Computed values

1. Zr2PdSb3 (P-4m2): HSE06 hybrid DFT electronic density of states near the Fermi level (within about 0.2 eV) 0.370 states/eV per atom
2. Hf2IrRh (Fm-3m): DFT (PBEsol) electronic density of states near the Fermi level (within about 0.2 eV) 0.846 states/eV per atom, average v_F 4.955 10⁵ m/s, isotropically averaged Drude plasma energy 6.376 eV, product of resistivity and electron mean free path, averaged over directions 7.051 10⁻¹⁶ Ω m²
3. InGa2AuP4 (P-42m): LAK electronic density of states near the Fermi level (within about 0.2 eV) 0.418 states/eV per atom
4. SiP (P63mc): r2SCAN+rVV10 electronic density of states near the Fermi level (within about 0.2 eV) 0.276 states/eV per atom, average v_F 8.070 10⁵ m/s
5. Hf2AlN (P63/mmc), on the lattice of Ti2AlN: r2SCAN-L electronic density of states near the Fermi level (within about 0.2 eV) 0.328 states/eV per atom
6. CoTe (P4/nmm): rVV10 electronic density of states near the Fermi level (within about 0.2 eV) 1.027 states/eV per atom, average v_F 2.806 10⁵ m/s
7. Cu3Sn (P63/mmc): r2SCAN meta-GGA electronic density of states near the Fermi level (within about 0.2 eV) 0.248 states/eV per atom
8. RhCo2Ni (Pmm2): PBEsol+SOC electronic density of states near the Fermi level (within about 0.2 eV) 1.016 states/eV per atom, maximum site-projected spin moment 1.756 Bohr magnetons, maximum absolute site-resolved orbital moment m_orb 0.076 Bohr magnetons
9. RbCoO6I (P312): r2SCAN meta-GGA (remark: doubtful: the run may have ended in a false, metastable or unconverged electronic or spin state) electronic density of states near the Fermi level (within about 0.2 eV) 0.458 states/eV per atom, spin polarisation near the Fermi level -100 %
10. Sc3AlN (Cmmm): r2SCAN meta-GGA electronic density of states near the Fermi level (within about 0.2 eV) 0.535 states/eV per atom
11. BaWFeP2 (I-4m2): PBEsol+SOC electronic density of states near the Fermi level (within about 0.2 eV) 0.636 states/eV per atom, maximum site-projected spin moment 1.844 Bohr magnetons, maximum absolute site-resolved orbital moment m_orb 0.106 Bohr magnetons
12. TaW2Mo5 (I4/mmm): HSE06 hybrid DFT electronic density of states near the Fermi level (within about 0.2 eV) 0.424 states/eV per atom, Hill shear modulus 131.9 GPa, Hill-averaged Young's modulus 343.2 GPa, C11 458.9 GPa, C12 230.7 GPa, C13 169.9 GPa
13. Zr3STe5 (P3m1): HISS electronic density of states near the Fermi level (within about 0.2 eV) 0.092 states/eV per atom
14. NbTiMoS6 (P3m1): HSE06+D3(BJ) electronic density of states near the Fermi level (within about 0.2 eV) 0.264 states/eV per atom
15. ordered Sr0.5Ca0.5Br (R-3m), -3% uniaxial strain along [1-100]: HSE06 hybrid DFT electronic density of states near the Fermi level (within about 0.2 eV) 0.322 states/eV per atom, average v_F 4.459 10⁵ m/s, E_strain 2.293 meV atom⁻¹, uniaxial stress (tension positive) -0.532 GPa
16. AlNb4 (I4/m), on the lattice of AlW4: DFT (PBEsol) electronic density of states near the Fermi level (within about 0.2 eV) 0.984 states/eV per atom
17. Sc4AgCu2Ga (R-3m): DFT (PBEsol) electronic density of states near the Fermi level (within about 0.2 eV) 0.824 states/eV per atom, Hill shear modulus 39.91 GPa, Hill-averaged Young's modulus 104.9 GPa, C11 159.3 GPa, C12 67.03 GPa, C13 56.29 GPa
18. MgScAl6 (P4/mmm), -0.5% biaxial strain in the (001) plane: rev-vdW-DF2 electronic density of states near the Fermi level (within about 0.2 eV) 0.403 states/eV per atom, E_strain 0.402 meV atom⁻¹, avg. in-plane stress (+ = tension) -0.834 GPa
19. NiAu3 (P4/mmm), -3% biaxial strain in the (001) plane: r2SCAN+rVV10 electronic density of states near the Fermi level (within about 0.2 eV) 0.574 states/eV per atom, average v_F 5.431 10⁵ m/s, E_strain 6.142 meV atom⁻¹, avg. in-plane stress (+ = tension) -1.912 GPa
20. Zr2WVC4 (R3m), (11-20) surface, 6.3 Å film: DFT (PBEsol) electronic density of states near the Fermi level (within about 0.2 eV) 0.452 states/eV per atom
21. Ir3Rh, thin film exposing the (0001) face, about 11 Å thick: SG4 electronic density of states near the Fermi level (within about 0.2 eV) 1.345 states/eV per atom
22. Co2Pt2PdNi (P4mm), +1.5% biaxial strain in the (001) plane, other dimensions held: DFT-LDA electronic density of states near the Fermi level (within about 0.2 eV) 1.224 states/eV per atom, spin polarisation near the Fermi level -58.11 %, maximum site-projected spin moment 1.890 Bohr magnetons
23. ordered W0.5Mo0.5Pt2 (P4/mmm): DFT-LDA electronic density of states near the Fermi level (within about 0.2 eV) 0.685 states/eV per atom
24. CaPdAl6 (P4/mmm), -0.8% biaxial strain in the (001) plane: HISS electronic density of states near the Fermi level (within about 0.2 eV) 0.244 states/eV per atom, E_strain 1.333 meV atom⁻¹, avg. in-plane stress (+ = tension) -1.072 GPa
25. Y2CoNi3Si4 (P-4m2), +1.5% biaxial strain in the (100) plane, other dimensions held: r2SCAN meta-GGA electronic density of states near the Fermi level (within about 0.2 eV) 0.400 states/eV per atom, spin polarisation near the Fermi level 12.18 %, maximum site-projected spin moment 0.891 Bohr magnetons
26. ZrNi2Cd3 (P6/mmm): r2SCAN meta-GGA electronic density of states near the Fermi level (within about 0.2 eV) 0.724 states/eV per atom
27. (001) CrRh2 surface (I41/amd), 16.9 Å film: r2SCAN meta-GGA (remark: doubtful) electronic density of states near the Fermi level (within about 0.2 eV) 0.972 states/eV per atom, spin polarisation near the Fermi level 39.72 %, maximum site-projected spin moment 3.393 Bohr magnetons
28. SrMgCuGa (R3m): HSE12 electronic density of states near the Fermi level (within about 0.2 eV) 0.497 states/eV per atom
29. Rb2CrBr4 (I4/mmm): DFT-LDA electronic density of states near the Fermi level (within about 0.2 eV) 0.136 states/eV per atom, spin polarisation near the Fermi level 100 %, maximum site-projected spin moment 3.507 Bohr magnetons
30. B3N2As (P3m1), on the lattice of B3N2P: HSE06 hybrid DFT electronic density of states near the Fermi level (within about 0.2 eV) 0.056 states/eV per atom
31. RuRhPt2Al4 (P4mm), (110) surface, 8.7 Å film: r2SCAN meta-GGA electronic density of states near the Fermi level (within about 0.2 eV) 0.309 states/eV per atom
32. Zr2InN (P63/mmc), +1.5% uniaxial strain along [0001], other dimensions held: r2SCAN meta-GGA electronic density of states near the Fermi level (within about 0.2 eV) 0.404 states/eV per atom, E_strain 2.846 meV atom⁻¹, uniaxial stress (tension positive) 3.345 GPa